Calculated properties

Task: estimate the AM05 result for GePt6Si2 in Cmmm (remark: doubtful: it includes the strain energy of another functional's geometry).
Answer: relative energy vs. Fmmm ordering -5.455 meV atom⁻¹